Computed values

* tin selenide (P-3m1): HSE06 magnetic moment 0.00 μB per formula unit
* Li2VCl4 (Imma): PBE magnetic moment 0.00 μB/formula unit
* Sn3Mn6MgGe3 (P-6m2): r2SCAN+rVV10 (remark: another spin order may be lower) total spin moment 15.97 μB per formula unit
* ThPrAsTe (P4/mmm): r2SCAN+rVV10 (remark: 4f moments left out) total spin moment per formula unit 0.00 μB
* Mn8Te3Se5 (Cm): rVV10 (remark: not the ground state) net magnetic moment 22.51 μB per formula unit
* lanthanum gallate (Imma): r2SCAN net moment per formula unit 0.00 μB
* Li4Ni3Ti3O16Te2 (Cm): r2SCAN+U net magnetic moment per formula unit 0.00 μB
* Al3Co2 (I4/mmm): TM (remark: other calculations of this phase find no net moment) net magnetic moment per formula unit 1.09 μB